SevenNet-0+D3(BJ) (machine-learned potential) gives Ag2 Ca1 Cs2 Mg1 S4 (No. 21) a formation energy of -1.17 eV/atom.
r²SCAN+rVV10 gives Br8 Cd3 Ge1 (No. 166) a field gradient Vzz (Cd) of 0.71 ×10²¹ V/m², a field gradient's asymmetry (Cd) of 0.46, a field gradient Vzz (Ge) of 0.77 ×10²¹ V/m², a field gradient's asymmetry (Ge) of 0.00, a quadrupole coupling size (Ge) of 3.66 MHz and a highest NQR line (Ge) of 0.610 MHz.
BEEF-vdW predicts that the (100) surface plane of Cd3 Se1 Te4 Zn2 (No. 119) (6.6 Å thick layer) has a surface electron affinity of 4.24 eV.
DFT (r2SCAN) gives LiGa(PO4)F (P-1) a nearest neighbours (P–O) of 1.52 Å, a nearest neighbours (Ga–O) of 1.90 Å and a nearest neighbours (Li–F) of 1.90 Å.
r²SCAN+D3(BJ) gives a free-standing 2D crystal of Re1 Se1 Te1 (No. 2) (1-layer-thick film) a surface ionization energy of 5.03 eV.
hybrid DFT (HSE06) gives AgCuIn2S4 (I-42m) a calculated band gap of 1.09 eV.
DD-RSH-CAM with spin-orbit coupling gives silver thioarsenate (No. 31) a calculated band gap of 1.96 eV.
DFT (r2SCAN) gives Ca1 Pd5 Y4 (No. 123) (remark: metallic, and in good metals electrons carry most of the heat) a bulk over shear modulus of 2.59, a longitudinal sound speed of 4.19 km/s, a transverse sound speed of 2.12 km/s, a mean sound speed of 2.37 km/s, a Debye temperature of 254 K and a minimum lattice thermal conductivity of 0.61 W/(m K).
optB86b-vdW gives Te substituting for Pb in lead dioxide (No. 62) (1-in-8 replacement) a density of states within about 0.4 eV of the Fermi level of 0.132 states/eV per atom.
DFT (r2SCAN) gives Ag1 Ga2 Li1 Se4 (No. 82) a gap slope with pressure of 82.0 meV/GPa, a calculated gap slope with log volume of -3.87 eV, a calculated least direct gap slope with log volume of -3.87 eV and a hydrostatic bulk modulus of 47.2 GPa.
r²SCAN+rVV10 gives Cl1 Hg1 In1 (No. 139) a states at the Fermi level per eV per atom of its element (Hg 5d) of 0.002, a states at the Fermi level per eV per atom of its element (In 5s) of 0.009, a states at the Fermi level per eV per atom of its element (In 5p) of 0.039 and a states at the Fermi level per eV per atom of its element (Cl 3p) of 0.009.
r²SCAN+rVV10 with HSE06 band edges gives cubic gadolinium oxide (110)/antiperovskite potassium auride oxide (110) (remark: 4f levels left out) a valence offset (film less substrate) of -0.90 eV and a conduction offset (film less substrate) of 3.08 eV.
hybrid DFT (HSE06) gives NaAsF6 (Fm-3m) a calculated least direct gap of 8.11 eV and a calculated band gap with spin-orbit coupling of 8.10 eV.
r²SCAN + SOC gives C22H26Cl2N6Pd (No. 2) a valence spin splitting of 0.00 meV, a valence spin splitting coefficient α of 0.00 eV Å, a conduction spin splitting of 0.00 meV and a conduction spin splitting coefficient α of 0.00 eV Å.
DFT-PBEsol gives N8 Si3 Sn3 (No. 6) a calculated smallest direct gap of 1.434 eV.
hybrid DFT (HSE06) gives C2H14N2Nd2O16S4 (P21/c) (remark: 4f levels left out) a calculated least direct gap of 6.45 eV.